Within r2SCAN+U, Ca2Fe2O7 (Imma, orthorhombic) (evaluated at temperature T = 300 K) is found to have a phonon frequency at 50% of cumulative κ_lat (grain size 100 nm) of 102 cm^-1 and a phonon frequency at 90% of cumulative κ_lat (grain size 100 nm) of 344 cm^-1. LiRhGeO4 (Imma, orthorhombic) was studied in DFT (r2SCAN), where its number of 2p electrons per oxygen atom in filled states equals 5.0 and its occupied O 2p band center relative to the valence band maximum equals -4.24 eV. TaWSi2C4 (P3m1, trigonal) was studied in DFT (r2SCAN), where its average volume per atom equals 11.8 Å^3/atom. The Mössbauer hyperfine parameters of 121Sb in Ba8Sb5H (I-4, tetragonal) was studied in r2SCAN+rVV10, where its average isomer shift relative to InSb equals 1.17 mm/s.